{"formula": "ScIrPtGa", "sg": "Pmmm", "xc": "r2SCAN", "free-carrier plasma frequency [eV]": 5.67, "rms Fermi velocity ⟨v_F²⟩^(1/2) [×10⁵ m/s]": 6.85, "ρ_0 × λ [×10⁻¹⁶ Ω m²]": 11.2, "plasma frequency along the direction where it is lowest [eV]": 4.29, "max. plasma freq. [eV]": 7.72, "ρλ product along the best axis [×10⁻¹⁶ Ω m²]": 6.41}
{"formula": "Rh3S8", "sg": "R-3", "xc": "r2SCAN", "free-carrier plasma frequency [eV]": 2.13, "rms Fermi velocity ⟨v_F²⟩^(1/2) [×10⁵ m/s]": 2.63, "ρ_0 × λ [×10⁻¹⁶ Ω m²]": 32.4, "plasma frequency along the direction where it is lowest [eV]": 1.27, "max. plasma freq. [eV]": 2.45, "ρλ product along the best axis [×10⁻¹⁶ Ω m²]": 25.5}
{"formula": "GaCrMoC", "sg": "P6_3mc", "xc": "r2SCAN", "free-carrier plasma frequency [eV]": 2.58, "rms Fermi velocity ⟨v_F²⟩^(1/2) [×10⁵ m/s]": 3.05, "ρ_0 × λ [×10⁻¹⁶ Ω m²]": 23.2, "plasma frequency along the direction where it is lowest [eV]": 1.05, "max. plasma freq. [eV]": 3.07, "ρλ product along the best axis [×10⁻¹⁶ Ω m²]": 16.4}
{"formula": "ZnFeZr2", "sg": "P4/mmm", "xc": "r2SCAN", "free-carrier plasma frequency [eV]": 3.89, "rms Fermi velocity ⟨v_F²⟩^(1/2) [×10⁵ m/s]": 4.10, "ρ_0 × λ [×10⁻¹⁶ Ω m²]": 14.5, "plasma frequency along the direction where it is lowest [eV]": 3.52, "max. plasma freq. [eV]": 4.55, "ρλ product along the best axis [×10⁻¹⁶ Ω m²]": 10.5}